Ba₂IrSe₆Sr (Fm3̄m)
functional: PET-OMat-S (machine-learned potential)
volume of the conventional unit cell (40 atoms): 1220 Å³
volume per atom: 30.51 Å³